Calculated properties

| Crystal | Space group | Case | Theory | Seebeck coefficient at 300 K (doping 1e+18 per cm³) [μV/K] | Seebeck coefficient at 300 K (doping 1e+19 per cm³) [μV/K] | Seebeck coefficient at 300 K (doping 1e+20 per cm³) [μV/K] | Seebeck coefficient at 300 K (doping 1e+21 per cm³) [μV/K] |
|---|---|---|---|---|---|---|---|
| SrSn(PO4)2 | C2/c | holes | HSE06+SOC | 612 | 415 | 225 | 86 |